Calculated properties

Crystal	Space group	System	Functional	Remark	Result
tetragonal Fe2Be	No. 140	-	r²SCAN+DMFT at 600 K with a fixed double counting	-	resistivity's change with a tenth of the assumed scattering rate 14 %; paramagnet's electronic thermal conductivity at 600 K by DMFT 14.4 W/(m K)
trigonal InGa3P2Sb2	No. 156	+1.5% (0001) biaxial strain	DFT (PBEsol)	without LO-TO splitting	highest zone-center phonon 337 cm⁻¹
monoclinic Tl2TcBr2F4	No. 12	-	r²SCAN+rVV10	-	mean Bader basin volume (Tl) 27.9 Å³; mean Bader basin volume (Tc) 11.6 Å³; mean Bader basin volume (Br) 31.7 Å³; mean Bader basin volume (F) 14.7 Å³
KNa2LaI6	R3	+0.5% biaxial strain in the (0001) plane	DFT (r2SCAN)	-	energy relative to the unstrained cell 0.124 meV/atom; mean in-plane stress, positive in tension 0.091 GPa